Calculated properties

When BaSrNH [R3m] is calculated with r2SCAN, on the structure from r2SCAN+rVV10, the r2SCAN electronic dielectric constant ε∞ is 5.71.
We ran r2SCAN, on the structure from r2SCAN+D4 on SbAsClF₇ [P-1, No. 2] and found that its r2SCAN electronic dielectric constant ε∞ is 2.28.